First-principles data

Formula	Space group	Method	Density [g/cm³]	Energy above competing phases [meV/atom]	Cohesive energy [eV/atom]
BiSb3Se6	P21/m	r2SCAN+rVV10	6.13	23	3.02